Simulation summary

- SnSr2S4 (Ama2), sulfur monovacancy, site 4b at 0.25 0.07 0.81: DD-RSH-CAM charge-state transition level (2+/0) referenced to the VBM 1.76 eV, charge-state transition level (2+/0) under the CBM 2.56 eV
- Zr2ON2 (P1), interstitial N: r2SCAN with HSE06 band edges (remark: further charges may be stable) charge-state transition level (3+/2+) referenced to the VBM 0.52 eV, charge-state transition level (3+/2+) under the CBM 2.13 eV, charge-state transition level (2+/1+) referenced to the VBM 0.82 eV, charge-state transition level (2+/1+) under the CBM 1.82 eV, charge-state transition level (1+/0) referenced to the VBM 1.35 eV, donor ionization energy (1+/0) 1.30 eV
- molybdenum ditelluride (P-6m2), molybdenum monovacancy, site 2g at 0 0 0.25: r2SCAN+rVV10 with HSE06 band edges (remark: further charges may be stable) charge-state transition level (2+/0) referenced to the VBM 0.45 eV, charge-state transition level (2+/0) under the CBM 0.82 eV, acceptor ionization energy (0/1-) 0.70 eV, charge-state transition level (0/1-) under the CBM 0.58 eV, charge-state transition level (1-/2-) referenced to the VBM 0.92 eV, charge-state transition level (1-/2-) under the CBM 0.35 eV
- lanthanum oxyorthosilicate (P21/c), substitutional dysprosium impurity at the lanthanum site, site 4e at 0.01 0.12 0.23: HSE06 (remark: further charges may be stable; 4f levels left out) charge-state transition level (2+/0) referenced to the VBM 0.84 eV, charge-state transition level (2+/0) under the CBM 5.40 eV, acceptor ionization energy (0/1-) 5.93 eV, charge-state transition level (0/1-) under the CBM 0.31 eV
- 8H-silicon carbide, substitutional phosphorus impurity at the silicon site, site 2b at 1/3 2/3 0.38: HSE06 (remark: further charges may be stable) charge-state transition level (1+/0) referenced to the VBM 2.60 eV, donor ionization energy (1+/0) 0.05 eV; vs expt.: SiC (4H, P63mc): defect level below the conduction band 53 meV, or 0.053 eV (for P, donor, hexagonal site, electrical measurements); SiC (6H, P63mc): defect level below the conduction band 110 meV (for P, donor, cubic sites, electrical measurements)
- amorphous Si3N4, As on N's site, mean over sites: HSE06 (remark: this method failed its lab check in oxides; a learned potential made the glass) charge-state transition level (1+/0) referenced to the VBM 0.51 eV, donor ionization energy (1+/0) 3.70 eV
- diamond-cubic Ge (Fd-3m), N on Ge's site next to Sn on Ge's site: HSE06 charge-state transition level (1+/0) referenced to the VBM 0.35 eV, donor ionization energy (1+/0) 0.40 eV, acceptor ionization energy (0/1-) 0.46 eV, charge-state transition level (0/1-) under the CBM 0.29 eV
- Zn5Te4S (Imm2), Li on Zn's site, site 2a at 0 0 0: HSE06 acceptor ionization energy (0/1-) 0.05 eV, charge-state transition level (0/1-) under the CBM 1.92 eV
- a-Al–Hf–O (25 at.% Al, 12.5 at.% Hf and 62.5 at.% O), substitutional nickel impurity at the aluminum site, mean over sites: r2SCAN (remark: the same calculation in HSE06 failed its lab check; a learned potential made the glass) charge-state transition level (1+/0) referenced to the VBM 0.47 eV, acceptor ionization energy (0/1-) 1.53 eV, charge-state transition level (1-/2-) referenced to the VBM 3.96 eV
- 2H-molybdenum disulfide (P63/mmc), substitutional oxygen impurity at the sulfur site next to a substitutional carbon impurity at the sulfur site: r2SCAN (remark: C_S–O_S(0) has its parts in two layers; C_S–O_S(-1) has its parts in two layers) acceptor ionization energy (0/1-) 0.41 eV
- AgMoO2(PO4) (P21/c), C on O's site, site 4e at 0.04 0.16 0.76: HSE06 charge-state transition level (4+/3+) referenced to the VBM 0.71 eV, charge-state transition level (4+/3+) under the CBM 2.64 eV
- SrCu2GeS4 (P3221), Cu vacancy: DD-RSH-CAM acceptor ionization energy (0/1-) 0.93 eV, charge-state transition level (0/1-) under the CBM 2.11 eV